Calculated properties

* ZrNi9Sb2 (P4/mmm): DFT-r2SCAN D(EF) with spin-orbit interaction 0.61 per eV per atom